- Ca2AlRhO5 (space group Cmc21): DFT-r2SCAN bulk modulus 125 GPa